Calculated properties

With dielectric-dependent PBE0, we obtain for the a-NbTaO5–Si interface (remark: a learned potential made the glass; this method failed its lab check) a calculated insulator gap of 5.088 eV.
Calculations on amorphous Sc0.8Y0.2O1.5 on GaN with dielectric-dependent PBE0 (remark: a learned potential made the glass) yield a calculated insulator gap of 5.954 eV.
Calculations on the a-Si0.7Al0.3N1.23–GaN interface with dielectric-dependent PBE0 (remark: a learned potential made the glass) yield a calculated insulator gap of 4.670 eV.
Calculations on amorphous P0.6Ho0.4O2.1 on GaN with dielectric-dependent PBE0 (remark: a learned potential made the glass; 4f levels left out) yield a calculated insulator gap of 8.563 eV.
Calculations on the a-Hf0.8La0.2O1.9–Si interface with dielectric-dependent PBE0 (remark: a learned potential made the glass; this method failed its lab check) yield a calculated insulator gap of 6.226 eV.
Calculations on the a-Ti0.6Ga0.4O1.8–4H-SiC interface with dielectric-dependent PBE0 (remark: a learned potential made the glass) yield a calculated insulator gap of 5.157 eV.
With dielectric-dependent PBE0, we obtain for amorphous Y0.8Ga0.2O1.5 on monolayer MoS2 (remark: a learned potential made the glass; this method failed its lab check) a calculated insulator gap of 5.534 eV.
Calculations on the a-GaO1.29N0.14–GaN interface with dielectric-dependent PBE0 (remark: a learned potential made the glass) yield a calculated insulator gap of 4.286 eV.
With dielectric-dependent PBE0, we obtain for amorphous Al0.7P0.3O1.31N0.33 on GaN (remark: a learned potential made the glass) a calculated insulator gap of 6.821 eV.
Calculations on the a-Al0.5Mg0.5O0.91N0.23–4H-SiC interface with dielectric-dependent PBE0 (remark: a learned potential made the glass) yield a calculated insulator gap of 5.022 eV.
With dielectric-dependent PBE0, we obtain for amorphous Tb2O3 on Si (remark: a learned potential made the glass; this method failed its lab check; 4f levels left out) a calculated insulator gap of 5.158 eV.
With dielectric-dependent PBE0, we obtain for the a-La0.7Ta0.3O1.8–GaN interface (remark: a learned potential made the glass) a calculated insulator gap of 5.670 eV.
Calculations on the a-Al0.6P0.4O1.38N0.35–GaN interface with dielectric-dependent PBE0 (remark: a learned potential made the glass) yield a calculated insulator gap of 7.366 eV.
With dielectric-dependent PBE0, we obtain for amorphous Zr0.6Lu0.4O1.54N0.17 on 4H-SiC (remark: a learned potential made the glass) a calculated insulator gap of 4.957 eV.
With dielectric-dependent PBE0, we obtain for amorphous Be0.7Y0.3O1.15 on GaN (remark: a learned potential made the glass) a calculated insulator gap of 6.939 eV.
Calculations on the a-Hf2Ta2O9–Si interface with dielectric-dependent PBE0 (remark: a learned potential made the glass; this method failed its lab check) yield a calculated insulator gap of 5.878 eV.
With dielectric-dependent PBE0, we obtain for the a-La0.8Ta0.2O1.7–4H-SiC interface (remark: a learned potential made the glass) a calculated insulator gap of 5.485 eV.
Calculations on the a-Mg0.9Y0.1O1.05–4H-SiC interface with dielectric-dependent PBE0 (remark: a learned potential made the glass) yield a calculated insulator gap of 5.675 eV.